Zn(0001) on AlN(11−20) (wurtzite structure) was studied in r2SCAN+rVV10 (remark: this method failed its lab check), where its ideal work of separation (W_sep) equals 1.20 J m-2, its interfacial work of adhesion (bounded above by 2γ of the metal) equals 1.15 J m-2 and its contact angle θ equals 0 degrees.

triclinic CuAu2PS4 in P1, #1 was studied in DFT-r2SCAN, where its V_zz(Cu) equals -1.31 ×10²¹ V/m², its copper electric field gradient (EFG) asymmetry parameter equals 0.92, its absolute value of eQV_zz/h at the copper nucleus equals 7.00 MHz, its highest ν_NQR(Cu) equals 3.96 MHz, its V_zz(P) equals 0.61 ×10²¹ V/m² and its phosphorus electric field gradient (EFG) asymmetry parameter equals 0.15.

Within DFT-r2SCAN, monoclinic Mg2ZrPd8 in C2/m, #12 is found to have a Mg–Pd nearest-neighbor distance of 2.67 Å, a Pd–Pd nearest-neighbor distance of 2.74 Å and a Zr–Pd nearest-neighbor distance of 2.76 Å.

cubic MgTi4O8 in F-43m, #216 was studied in r2SCAN+U, where its magnetic moment equals 0.0 μ_B/atom.

Within DFT-r2SCAN, hexagonal Be2Hf(11-20) surface in P6/mmm, #191 (5.7-Å-thick slab) is found to have a mean distance to the closest neighbouring atom of 2.316 Å, a film thickness (nucleus to nucleus) of 3.709 Å and a minimum atomic pair distance r_min of 2.155 Å.

monoclinic CoPt2Se6 in C2/m, #12 was studied in r2SCAN+rVV10, where its mean Bader charge on cobalt atoms equals 0.57 e, its mean Bader charge on platinum atoms equals 0.16 e and its mean Bader charge on selenium atoms equals -0.15 e.

Within DFT-r2SCAN, CsNa2LiF4 in Cmcm is found to have a heat of formation of -2.9 eV atom⁻¹.

Within r2SCAN+U, tetragonal CrRhTaO6 in P4_2nm, #102 is found to have an electronic density of states N(E_F) with SO coupling of 0.08 per eV per atom.

monoclinic Rb2Tl2PdO6 in C2/m, #12 (600 K) was studied in DFT-r2SCAN, where its κ_ph ∥ a equals 1.8 W m-1 K-1, its LTC along the b-axis equals 1.6 W m-1 K-1 and its lattice thermal conductivity along [001] equals 1.0 W m-1 K-1.

orthorhombic Mg7Ag5In in Imm2, #44 was studied in DFT-r2SCAN, where its unscreened intraband plasma energy equals 4.27 eV, its lowest unscreened intraband plasma energy over electric-field directions equals 3.96 eV, its first (lowest) plasmon energy equals 9.49 eV, its localized surface plasmon resonance quality factor −ε_1/ε_2 at 633 nm equals 1.7, its solar absorptance at zero transmittance equals 17 % and its luminous transmittance T_lum for a 10 nm thin film equals 23 %.

orthorhombic MgNiMoO(PO4)2 in Pnma, #62 was studied in r2SCAN+U shifted to the HSE06 gap, where its long-wavelength refractive index equals 1.83, its high-frequency dielectric constant ε_∞ equals 3.37, its real refractive index (589 nm) equals 1.92, its birefringence in the long-wavelength limit equals 0.067, its birefringence (λ = 589 nm) equals 0.037 and its photon energy at which the direct absorption coefficient reaches 1 μm⁻¹ equals 2.19 eV.

Within DFT-HSE06, monoclinic MoP2O7 in P2_1/c, #14 is found to have a calculated direct band gap of 2.05 eV.